* CrNiAl2 [P4/mmm]: DFT-PBEsol elastic stiffness coefficient c12 110.5 GPa, elastic stiffness coefficient c13 130.3 GPa, elastic stiffness coefficient c33 203.8 GPa, elastic stiffness coefficient c44 127.9 GPa, largest single-site spin moment (m_max) 1.933 Bohr magnetons, Hill-averaged Poisson ratio 0.275